Calculated properties

compound & space group & system & functional & remark & result \\
\hline
Co(0001)/single-layer BiOBr & - & - & r2SCAN+rVV10 with HSE06 band edges & this method failed a lab check: a barrier's change between two contacts, against spectra & hole barrier 3.517 eV \\
AgAsMgO$_{4}$ & I$\bar{4}$ & lithium-for-magnesium substitution (LiMg), in equilibrium with the phases into which the crystal would decompose & r2SCAN with HSE06 band edges & further charges may be stable & formation energy with Fermi level at valence band top (charge 0) 0.88 eV; formation energy with Fermi level at valence band top (charge -1) 2.46 eV \\
Fm-3m Cu(100) on Pnnm FeP2(101) & - & - & r2SCAN+rVV10 & this method failed a lab check: work of separation & work of separation 3.08 J/m² \\
CGe$_{3}$Mn$_{5}$ & P6$_{3}$/mcm & - & r²SCAN & - & magnetic moment 1.48 μB/atom \\
Sr2Mg3H10 & C2/m & holes & r2SCAN + SOC & - & Seebeck coefficient at 900 K (doping 1e+18 per cm³) 732 μV/K; Seebeck coefficient at 900 K (doping 1e+19 per cm³) 534 μV/K; Seebeck coefficient at 900 K (doping 1e+20 per cm³) 337 μV/K; Seebeck coefficient at 900 K (doping 1e+21 per cm³) 147 μV/K \\
K2Ti8O17 & C2/m & - & r2SCAN+U & - & shear modulus 49 GPa; Young's modulus 128 GPa \\
Ca$_{3}$Cr$_{2}$O$_{12}$Si$_{3}$ & Ia$\bar{3}$d & - & HSE06 & - & computed least direct gap 5.36 eV \\
chalcopyrite GeMgSb$_{2}$ & - & - & r2SCAN+rVV10 & - & shear modulus 20 GPa; Young's modulus 53 GPa \\
lautite (AsCuS) & Pnma & - & HSE06 + SOC & - & hole mass in the heaviest direction 1.1 m_e; hole density of states mass 0.48 m_e; effective density of valence states at 300 K 8.3e+18 per cm³ \\
HfTiRh$_{6}$ intermetallic & P4/mmm & -1.2% biaxial strain in the (001) plane & PET-MAD-S 1.6 (machine-learned potential) & - & energy relative to the unstrained cell 4.421 meV/atom; mean in-plane stress, positive in tension -4.141 GPa \\
Pt$_{3}$Bi$_{4}$Te$_{2}$ (platinum bismuth telluride) & P31m & - & r2SCAN+rVV10 & - & width of hyperbolic range 0.00 eV; mean interband ε2 from 800 to 2500 nm 45 \\
UAsP & P4/nmm & (100) surface, ending in UAsP over UAsP & r²SCAN & - & tensile surface stress averaged over directions 0.5 N/m \\
Al$_{3}$BN$_{4}$ & Cm & holes & r2SCAN + SOC & - & highest power factor over relaxation time (with a coefficient of at least 100 microvolt per K, 300 K) 12 ×10¹⁰ W/(m K² s) \\
Mn$_{6}$Ge$_{5}$ (manganese germanide) & C2/m & - & r²SCAN & - & resistivity times mean free path along worst axis 37.5 ×10⁻¹⁶ Ω m²; spin polarisation of current 7 % \\
C20H14O2S2 & C2/c & - & r2SCAN+rVV10 & - & hole mass (along b) 12 m_e; hole mass (at 23° from [101]) 13 m_e; hole mass (at 19° from [10−1]) 19 m_e \\
Sc$_{3}$Pd$_{2}$Mg intermetallic & P4/mmm & on the lattice of Sc3Pd2Zn & r²SCAN & doubtful: the average over energy may be far from the value at the Fermi level itself, and can even change the other way & density of states within about 0.2 eV of the Fermi level 0.589 states/eV per atom \\